| Formula | Space group | Method | Remark | Result |
|---|---|---|---|---|
| ordered In0.75Al0.25As | P-43m, cubic | r2SCAN | signs depend on the cell's orientation | second-harmonic generation coefficient d14 100 pm/V |
| molybdic anhydride (MoO3) | Pna21, orthorhombic | r2SCAN | signs depend on the cell's orientation | second-harmonic generation coefficient d33 -11.4 pm/V; second-harmonic generation coefficient d32 2.08 pm/V; second-harmonic generation coefficient d31 0.61 pm/V |
| Y2MgSnO6 | R3, rhombohedral | r2SCAN | signs depend on the cell's orientation | second-harmonic generation coefficient d31 -0.96 pm/V; second-harmonic generation coefficient d11 0.96 pm/V; second-harmonic generation coefficient d33 0.74 pm/V; second-harmonic generation coefficient d22 -0.07 pm/V |
| BaAu2GeS4 | I222, orthorhombic | r2SCAN | signs depend on the cell's orientation | second-harmonic generation coefficient d14 14.0 pm/V |
| Rb2SnO2 | P212121, orthorhombic | r2SCAN | signs depend on the cell's orientation | second-harmonic generation coefficient d14 1.84 pm/V |
| TlAgTeO3 | Iba2, orthorhombic | r2SCAN | signs depend on the cell's orientation | second-harmonic generation coefficient d31 7.97 pm/V; second-harmonic generation coefficient d33 -4.39 pm/V; second-harmonic generation coefficient d32 2.00 pm/V |
| orthorhombic perovskite bismuth indate | Pna21, orthorhombic | r2SCAN | signs depend on the cell's orientation | second-harmonic generation coefficient d33 -9.79 pm/V; second-harmonic generation coefficient d31 -1.84 pm/V; second-harmonic generation coefficient d32 -0.24 pm/V |
| La3SbS6 | Cmc21, orthorhombic | r2SCAN | signs depend on the cell's orientation | second-harmonic generation coefficient d33 -57.2 pm/V; second-harmonic generation coefficient d32 -25.9 pm/V; second-harmonic generation coefficient d31 5.72 pm/V |
| Cd4Te3Se | P-43m | r2SCAN | signs depend on the cell's orientation | second-harmonic generation coefficient d14 -59.8 pm/V |
| Ta9O21(PO4) | I-4, tetragonal | r2SCAN | signs depend on the cell's orientation | second-harmonic generation coefficient d31 -0.45 pm/V; second-harmonic generation coefficient d14 0.29 pm/V |
| Cu2InAlSeS3 | P1, triclinic | r2SCAN | signs depend on the cell's orientation | second-harmonic generation coefficient d11 -2.72 pm/V; second-harmonic generation coefficient d14 1.44 pm/V; second-harmonic generation coefficient d13 -1.37 pm/V; second-harmonic generation coefficient d12 -0.28 pm/V |
| Ba2BiScO5 | Cmc21 | r2SCAN | signs depend on the cell's orientation | second-harmonic generation coefficient d31 -4.15 pm/V; second-harmonic generation coefficient d33 3.41 pm/V; second-harmonic generation coefficient d32 -2.01 pm/V |